Computed values

Q: What does DFT (r2SCAN) give for Pd6Zn2As (P42/mnm)?
A: The As quadrupolar coupling constant CQ (absolute value) is 27.0 MHz and the highest ν_NQR(As) is 14.5 MHz.

Q: What does r2SCAN+rVV10 give for C4H20FO4P (I41/a)?
A: The O quadrupolar coupling constant CQ (absolute value) is 7.76 MHz, the highest ν_NQR(O) is 2.11 MHz, the electric field gradient Vzz at F is -4.20 ×10²¹ V/m² and the EFG asymmetry (F) is 0.00.